First-principles data

Compound  Space group  Theory  Remark  Formation energy [eV/atom]  lab value
hexagonal Ti4RuAlN2  P-6m2  optPBE-vdW  doubtful: it includes the strain energy of another functional's geometry  -1.18  -
La2S3  Pnma  r2SCAN+SOC  -  -2.54  formation enthalpy -1184.1 kJ/mol (rhomb, 298 K)
BaCa5Zn6  Cmmm  DFT (r2SCAN)  -  -0.19  -
SnAu2Sb  Pm  SevenNet-0 (machine-learned potential)  -  -0.11  -
monoclinic Al2SnSi2  P2  DFT (r2SCAN)  -  0.08  -
AgNa2BiBr6  R3  PBEsol+D3(BJ)  doubtful: it includes the strain energy of another functional's geometry  -1.18  -
tetragonal ThCu2Sn2  P4/nmm  DFT (r2SCAN)  -  -0.37  -
tetragonal Ag3AsS4 (silver thioarsenate)  I-42m  r2SCAN+D4+SOC  -  -0.19  -
monoclinic GaAlP2  P21/m  hybrid DFT (HSE06)  doubtful: it includes the strain energy of another functional's geometry  -0.40  -
CuTaWO7  Cc  r2SCAN+rVV10  -  -2.13  -
WGeAs  C2/m  BEEF-vdW  doubtful: it includes the strain energy of another functional's geometry  0.05  -
hexagonal ScN (scandium nitride)  P-6m2  RPA@PBEsol  doubtful: it includes the strain energy of another functional's geometry  -1.50  ScN (Fm-3m): formation enthalpy -75 kcal/mol (298 K)
rock-salt SrTe  Fm-3m  r2SCAN+rVV10  -  -2.04  -
Sc12Co5Al  Immm  DFT (r2SCAN)  -  -0.21  -
orthorhombic Fr2CdSe2  Ibam  r2SCAN+rVV10  -  -1.17  -
CrNiIr2  I4/mmm  DFT (r2SCAN)  -  -0.11  -
orthorhombic Fe2Ir  Cmcm  DFT (r2SCAN)  -  -0.16  -
CsCuZnTiS4  Pc  HSEsol  -  -1.18  -
tetragonal CaPd4P2  P42/mnm  DFT (r2SCAN)  -  -0.79  -
monoclinic Rb2K3F5  C2/m  DFT (r2SCAN)  -  -2.86  -
Li7W5O16  Cm  DFT (r2SCAN)  -  -2.28  -
V2Al3  C2/m  DFT (LDA)  doubtful: it includes the strain energy of another functional's geometry  -0.22  -
cubic MgIr  Pm-3m  r2SCAN+rVV10  -  -0.26  -
PtGe4  P3121  BEEF-vdW  -  -0.07  -